Task: estimate the PET-OMat-S (machine-learned potential) result for InCu₅ (C2/m).
Answer: cell volume V 161.6 Å³ and number of formula units Z 2

Q: What does EAM (force field) give for Pd₄Co₃Fe₃ (P3m1)?
A: The unit cell volume is 129.3 Å³, the number of atoms in the cell is 10 and the volume per atom is 12.93 Å³.

Task: estimate the r2SCAN+rVV10 result for CdBe4Te5 (P21).
Answer: unit cell volume 488.6 Å³ and number of formula units Z 2

Task: estimate the LDA result for ZnAu₂GeTe₂Se₂ (P1).
Answer: unit cell volume 196.9 Å³ and number of atoms in the cell 8